When Bi1 Fe13 Pr6 (space group I4/mcm) is calculated with DFT-r2SCAN, the Pr 5d partial density of states at the Fermi level per eV per Pr atom is 0.77, the Fe 3d partial density of states at the Fermi level per eV per Fe atom is 0.48, the Bi 6s partial density of states at the Fermi level per eV per Bi atom is 0.019 and the Bi 6p partial density of states at the Fermi level per eV per Bi atom is 0.15. When Au2 Pd6 Sc1 (space group P42/mnm) is calculated with DFT-r2SCAN, the Sc 3d partial density of states at the Fermi level per eV per Sc atom is 0.22, the Pd 4d partial density of states at the Fermi level per eV per Pd atom is 0.46 and the Au 5d partial density of states at the Fermi level per eV per Au atom is 0.11. When Sc3 Te2 (space group Pnma) is calculated with DFT-r2SCAN, the Sc 3d partial density of states at the Fermi level per eV per Sc atom is 0.60, the Te 5s partial density of states at the Fermi level per eV per Te atom is 0.006 and the Te 5p partial density of states at the Fermi level per eV per Te atom is 0.036. We ran DFT-r2SCAN on Nb1 Ni14 Sc1 (space group P4/mmm) and found that its Sc 3d partial density of states at the Fermi level per eV per Sc atom is 0.21, its Nb 4d partial density of states at the Fermi level per eV per Nb atom is 0.43 and its Ni 3d partial density of states at the Fermi level per eV per Ni atom is 1.09.